Compound; Symmetry; Method; Remark; Total magnetic moment [μB per formula unit]
monoclinic OsW₄Ta₄; C2/m, monoclinic; DFT (PBE); -; 0.00
Eu3ScBi5; Cmcm; PBE+U; another spin order may be lower; 7.04
NaSiNS; Pca21; DFT (r2SCAN); -; 0.00
N3SeS4Cl5; P21/c; r2SCAN+rVV10; -; 0.00
monoclinic AgMgPO₄·H₂O; Pc, monoclinic; hybrid DFT (HSE06); -; 0.00
tetragonal AlInSi₂Se₆; P4/mbm, tetragonal; r2SCAN+rVV10; -; 0.00
monoclinic MnCaCl₆; C2, monoclinic; DFT (LDA); -; 3.00
rhombohedral PtSrLi₈; R3̄, rhombohedral; DFT (r2SCAN); -; 0.00
triclinic Sc₂CaI₆; P1̄, triclinic; r2SCAN+rVV10; -; 0.00
tetragonal Ni₆CoPt; P4/mmm, tetragonal; SCAN; another spin order may be lower; 6.95
Li4Ba3Si2N6; C2/m; DFT (r2SCAN); -; 0.00
TlInBr2; R-3m; DFT (r2SCAN); -; 0.00
Sc2HfCo9; R-3m; DFT (r2SCAN); -; 11.94
orthorhombic InBiS₃; Pnma, orthorhombic; DFT (r2SCAN); -; 0.00
PrPd2Ga; Pnma; DFT (r2SCAN); 4f moments left out; 0.00
Cs2CaS2; R-3m; r2SCAN+rVV10; -; 0.00
cubic TcAgO₃; F4̄3m, cubic; DFT (r2SCAN); -; 0.00
orthorhombic Zn₂CdMn₃; Cmmm, orthorhombic; DFT (r2SCAN); another spin order may be lower; 11.57
monoclinic Pd₃Ni₂Co₄; C2/m, monoclinic; DFT (r2SCAN); -; 10.12
tetragonal CdFe₂Ti; P4/mmm, tetragonal; DFT (r2SCAN); "doubtful: it relaxed to a cell whose proportions differ from the given one's by over 8%; another spin order may be lower"; 3.49
ScCo4Au; F-43m; PBEsol+SOC; -; 5.51
trigonal IrFe₄Ta; P3m1, trigonal; DFT (r2SCAN); -; 10.3
K2Sb2Ni2O7; P-3m1; DFT (r2SCAN); -; 0.00
orthorhombic Ru₄Ag₃Te₈Cl₃; Pmn2₁, orthorhombic; DFT (r2SCAN); -; 0.00
tetragonal Ni₂ErP₂; I4/mmm, tetragonal; DFT (r2SCAN); 4f moments left out; 0.00
tetragonal Ni₄MgCaO₈; I4̄, tetragonal; r2SCAN0; another spin order may be lower; 4.00
tetragonal Ir₂Sr₂O₅; P4/mmm, tetragonal; DFT (PBEsol); another spin order may be lower; 1.58
orthorhombic antimony(III) fluoride; Pmmn, orthorhombic; HSE06+D3; -; 0.00
cubic Tl₇Pu; Fm3̄m, cubic; DFT (r2SCAN); the magnetic order is undecided; 5.78
tetragonal GaMn₂AgTe₄; I4̄2m, tetragonal; optB88-vdW; not the ground state; 9.93
hexagonal Pb₅GaMn₆Zr; P6̄m2, hexagonal; hybrid DFT (HSE06); not the ground state; 23.80
monoclinic Cu₅AsBr₁₂; C2/m, monoclinic; r2SCAN+U+rVV10; -; 0.00